Calculated properties

Compound & Symmetry & Functional & Electronic heat capacity coefficient γ [mJ/(mol K²)] \\
\hline
Hf2Zr2Ta3NbSn4 & C2 & PBEsol+DMFT & 15.13 \\